r²SCAN+rVV10 predicts that monoclinic LiGeO₂F [P2₁/m, No. 11] has a magnetization M of 0.00 μ_B/atom.

r²SCAN gives hexagonal Mn₄InAlC₂ [P-6m2, No. 187] a magnetization M of 0.00 μ_B/atom.

r²SCAN+U gives monoclinic Sr₃CuMnO₆ [C2/c, No. 15] a magnetization M of 0.00 μ_B/atom.

vdW-DF2 gives trigonal VMo₂S₅Se [P3m1, No. 156] (on the lattice of WMo2S5Se) a magnetization M of 0.10 μ_B/atom.

HISS predicts that CoAu3 [I4/mmm] (remark: not the ground state) has a magnetization M of 0.65 μ_B/atom.

r²SCAN gives trigonal PdRu₆Sn₄ [P3m1, No. 156] a magnetization M of 0.32 μ_B/atom.

r²SCAN+D3(BJ) gives CuAgIrBr6 [R3] (+1.2% biaxial strain in the (0001) plane) a magnetization M of 0.11 μ_B/atom.

r²SCAN predicts that rhombohedral CeCr₆S₈ [R-3, No. 148] has a magnetization M of 0.00 μ_B/atom.

r²SCAN predicts that orthorhombic CaMgB₄ [Cmmm, No. 65] has a magnetization M of 0.00 μ_B/atom.

r²SCAN gives Na4Cu(P3O9)2·4H2O [P-1] a magnetization M of 0.02 μ_B/atom.

r²SCAN gives rhombohedral IrCu [R-3m, No. 166] a magnetization M of 0.00 μ_B/atom.

r²SCAN+U+rVV10 predicts that orthorhombic Cu₂CoBr₆ [Ibam, No. 72] has a magnetization M of 0.00 μ_B/atom.

r²SCAN gives monoclinic ScZrCoSi₂ [C2/m, No. 12] a magnetization M of 0.10 μ_B/atom.

PBEsol+SOC gives hexagonal PtCo₂Cu₃ [P-6m2, No. 187] a magnetization M of 0.57 μ_B/atom.

HSE06+D3(BJ) gives ZrMoS3Te [P3m1] (at 4 GPa) a magnetization M of 0.15 μ_B/atom.

r²SCAN+rVV10 predicts that monoclinic LaSc₃Te₆ [P2₁/m, No. 11] has a magnetization M of 0.00 μ_B/atom.